PBEsol+DMFT predicts that IrTiGeSi (space group P4mm) has an electronic heat capacity coefficient γ of 6.056 mJ/(mol K²).

PBEsol+DMFT predicts that fluorite-type FeSi₂ has an electronic heat capacity coefficient γ of 9.906 mJ/(mol K²).